{"formula": "Pd₂B", "sg": "#58", "xc": "r2SCAN", "unit cell volume [Å³]": 76.08, "number of atoms in the cell": 6}
{"formula": "In₂AlGaS₆", "sg": "#1", "xc": "PET-OMAD-S (machine-learned potential)", "cell volume (10 atoms) [Å³]": 237.7, "volume per atom [Å³]": 23.77}
{"formula": "LaSe₂", "sg": "#12", "xc": "PBEsol", "unit-cell volume (12 atoms) [Å³]": 341.4}
{"formula": "V₁₁Co", "sg": "#71", "xc": "r2SCAN+rVV10", "volume of the unit cell [Å³]": 306.8, "number of formula units Z": 2}
{"formula": "CoAlSi", "sg": "#11", "xc": "r2SCAN", "volume of the unit cell (6 atoms) [Å³]": 80.39}
{"formula": "La₄Cu₂Ga₂Si₂BrF", "sg": "#160", "xc": "r2SCAN+rVV10", "cell volume (hexagonal axes, Z = 3) [Å³]": 822.6}
{"formula": "TaRu₂Zn", "sg": "#225", "xc": "r2SCAN", "volume of the conventional unit cell [Å³]": 231.7, "number of atoms in the cell": 16}
{"formula": "LiSrNpO₅", "sg": "#15", "xc": "r2SCAN", "volume of the unit cell (Z = 4) [Å³]": 479.7, "volume per atom [Å³]": 14.99}